NaAu (space group P6_3/mmc), wavelength: 633, thickness: 10 by PBEsol, from the optical spectrum => free-carrier plasma energy 5.60 eV
MgZr2CF4 (space group R-3m) by r²SCAN+rVV10, from the optical spectrum => free-carrier plasma energy 3.76 eV
HfCo3B2 (space group P6/mmm), wavelength: 633, thickness: 10 by PBEsol, from the optical spectrum => free-carrier plasma energy 4.52 eV
Li2SrCd2 (space group I4/mmm), wavelength: 230, thickness: 10 by r²SCAN+rVV10, from the optical spectrum => free-carrier plasma energy 5.67 eV
PdAsSe (space group P2_13) by r²SCAN, from the optical spectrum => free-carrier plasma energy 3.56 eV
cubic perovskite PbMoO3 (space group Pm-3m) by r²SCAN, from the optical spectrum => free-carrier plasma energy 3.22 eV
Li2Mg2In (space group R3m), wavelength: 300, thickness: 10 by PBEsol, from the optical spectrum => free-carrier plasma energy 5.34 eV
HfZrNi (space group Fmmm) by r²SCAN, from the optical spectrum => free-carrier plasma energy 2.68 eV
CaLuSe2 (space group I4_1/amd) by r²SCAN, from the optical spectrum => free-carrier plasma energy 4.54 eV
Sc2NiRh (space group Fm-3m), wavelength: 800, thickness: 10 by PBE, from the optical spectrum => free-carrier plasma energy 5.58 eV
NaYI3 (space group P6_322) by r²SCAN+rVV10, from the optical spectrum => free-carrier plasma energy 2.17 eV
ThGeS (space group P4/nmm) by r²SCAN+rVV10, from the optical spectrum => free-carrier plasma energy 4.86 eV
C14 MoBe2 (space group P6_3/mmc) by r²SCAN, from the optical spectrum => free-carrier plasma energy 3.81 eV
Lu3CSb (space group Pm-3m) by r²SCAN, from the optical spectrum => free-carrier plasma energy 4.96 eV
SrPd2Si2 (space group P4/nmm), wavelength: 633, thickness: 10 by PBEsol, from the optical spectrum => free-carrier plasma energy 5.06 eV
TiOI (space group Pmmn) by r²SCAN, from the optical spectrum => free-carrier plasma energy 2.53 eV
ZrCu2Hg (space group Fm-3m) by r²SCAN, from the optical spectrum => free-carrier plasma energy 4.41 eV
NiAsS (space group P2_13) by r²SCAN, from the optical spectrum => free-carrier plasma energy 2.98 eV
LuHf2Ru3Si3 (space group Amm2), wavelength: 633, thickness: 10 by r²SCAN+rVV10, from the optical spectrum => free-carrier plasma energy 3.84 eV
Sr3Nb2O7 (space group I4/mmm), wavelength: 633, thickness: 10 by r²SCAN+rVV10, from the optical spectrum => free-carrier plasma energy 3.52 eV
Rh4GeP (space group P4/mmm) by r²SCAN, from the optical spectrum => free-carrier plasma energy 6.87 eV
BaGa6 (space group Cmmm) by r²SCAN, from the optical spectrum => free-carrier plasma energy 6.82 eV
MgPd2Sn2 (space group P-3m1), wavelength: 633, thickness: 10 by r²SCAN, from the optical spectrum => free-carrier plasma energy 4.84 eV
MgZrRu2 (space group Fm-3m) by r²SCAN+rVV10, from the optical spectrum => free-carrier plasma energy 5.17 eV